formula	symmetry	case	theory	remark	result
triclinic CsTaOI3Br	P1, #1	-	HSE06+D3(BJ)	-	volume per atom 31.9 Å³ per atom
orthorhombic IrGe(001) contact on cubic ZnS(100)	-	-	r2SCAN+rVV10 with HSE06 band edges	this method failed a lab check: a barrier's change between two metals on one substrate	Ec − EF at the interface 1.77 eV; EF − Ev at the interface 1.63 eV
orthorhombic Ca5Ga2As6	Pbam, #55	-	r2SCAN with spin–orbit coupling	The undoped crystal's own electrons and holes change the coefficient by 10 μV/K or more up to 10¹⁹ per cm³ at 600 K and up to 10²⁰ at 900 K, and the second set's often at heavier doping and lower temperature too. Those values, of which some even have their sign reversed, hang on the gap, and on giving electrons and holes the same relaxation time. r2SCAN usually makes a gap too narrow. HSE06 gives these bands a gap of 0.69 eV	relaxation-time-normalized electrical conductivity of the undoped crystal parallel to the c axis at 300 K 0.0054 ×10¹⁸ per Ω m s; relaxation-time-normalized electrical conductivity of the undoped crystal parallel to the c axis at 600 K 0.53 ×10¹⁸ per Ω m s; relaxation-time-normalized electrical conductivity of the undoped crystal parallel to the c axis at 900 K 2.9 ×10¹⁸ per Ω m s
monoclinic NiAuSb4	P21/c, #14	121Sb Mössbauer spectrum	r2SCAN meta-GGA	-	⟨δ⟩ relative to InSb -1.44 mm/s
CoPt2Ni	C2/m	-	r2SCAN meta-GGA	-	DOS near EF (about ±0.4 eV) 0.815 states/eV per atom; DOS spin polarization near EF -60.46 %; maximum zone-centre vibrational frequency of the computational cell 252.4 cm⁻¹; highest spin magnetic moment among all atomic sites 2.062 Bohr magnetons
VGa12Al6	R-3	-	r2SCAN meta-GGA	-	volume per atom 17.5 Å³ per atom
monoclinic Ba3NF3	P21/m, #11	holes	HSE06 with spin–orbit coupling	-	maximum power factor divided by relaxation time at 300 K 11 ×10¹⁰ W/(m K² s); maximum power factor divided by relaxation time at 600 K 16 ×10¹⁰ W/(m K² s); maximum power factor divided by relaxation time at 900 K 18 ×10¹⁰ W/(m K² s)
2H-WSe2	-	molybdenum-on-tungsten substitution complexed with a nitrogen-on-selenium substitution	HSE06 hybrid DFT	at or just beyond a band edge in HSE06	(+/0) defect level above the top of the valence band -0.06 eV; (+/0) defect level below the bottom of the conduction band 1.51 eV